Computed values

We ran r²SCAN+rVV10 on TaOI₂Br (No. 12) and found that its heat of formation is -1.39 eV atom⁻¹.

When In₄GeS₃ (No. 139) is calculated with r2SCAN meta-GGA, the mean force-constant self-term for In is 63 N/m, the mean force-constant self-term for Ge is 89 N/m and the mean force-constant self-term for S is 55 N/m.

When TiNiBi₂O₆ (No. 146) is calculated with r²SCAN+U, the mean Bader charge on bismuth atoms is 1.96 e, the mean Bader charge on nickel atoms is 1.35 e, the mean Bader charge on titanium atoms is 2.34 e and the mean Bader charge on oxygen atoms is -1.27 e.

When AuIr₄La₂Sb₃ (No. 115) is calculated with r2SCAN meta-GGA, the La-site Vzz is 5.12 ×10²¹ V/m², the quadrupole asymmetry parameter for lanthanum is 0.01, the unsigned quadrupole coupling constant (QCC) of La is 25.5 MHz and the highest pure quadrupole resonance frequency of lanthanum is 5.47 MHz.

When TiBaAs₂O₈ (No. 147) is calculated with MS0 (remark: doubtful), the hole effective mass (harmonic mean over directions) is 1.985 m₀.

We ran r²SCAN+rVV10 on C₉H₁₀ClNO₅S (No. 2) and found that its number of electrons in occupied 2p states per C atom is 2.7, its carbon 2p band centre (filled states only, valence band top at zero) is -4.97 eV, its number of electrons in occupied 1s states per H atom is 0.6, its hydrogen 1s band centre (filled states only, valence band top at zero) is -5.47 eV, its number of electrons in occupied 2p states per O atom is 4.6 and its oxygen 2p band centre (filled states only, valence band top at zero) is -3.57 eV.

When La2MnSnSe5 (Cmc21) is calculated with r²SCAN+rVV10, the elastic tensor component C44 is 19.2 GPa, the elastic tensor component C55 is 44.8 GPa and the elastic tensor component C66 is 20.8 GPa.

When AlBi₂S₄Cl (No. 11) is calculated with HSE06+D3, the magnetic moment per atom is 0.00 Bohr magnetons per atom.